Task: estimate the r2SCAN result for galena (PbS) (geometry optimized from Pmmn) (remark: doubtful: it includes the strain energy of another functional's geometry).
Answer: ΔE relative to the B1 phase -0.66 meV per atom

Task: estimate the PBEsol result for wurtzite MgSe in P63mc, #186.
Answer: ΔE relative to the B1 phase 44.41 meV per atom